Simulation summary

Rb2SnTe2Se in P-1 | r2SCAN+rVV10 shifted to the HSE06 gap | computed onset above band gap 0.17 eV | onset of direct absorption at 10 per μm 2.68 eV | direct absorption at 589 nm 0.00 per μm | efficiency of an ideal solar cell 0.5 μm thick by direct absorption 12.8 %
WPtCuO₆ in #7 | r2SCAN shifted to the HSE06 gap | computed onset above band gap 0.08 eV | onset of direct absorption at 10 per μm 2.55 eV | direct absorption at 589 nm 0.00 per μm | efficiency of an ideal solar cell 0.5 μm thick by direct absorption 14.7 %